We ran HSE on Mn2La2O3Te2 [I4/mmm, no. 139] (-1.6% equibiaxial strain in (100)) and found that its lowest zone-centre optic mode frequency (negative when imaginary) is 64.70 cm-1.

When MoW2GeC4 [P3m1, no. 156] (-1% equibiaxial strain in (11-20)) is calculated with GGA-PBEsol, the lowest zone-centre optic mode frequency (negative when imaginary) is 44.05 cm-1.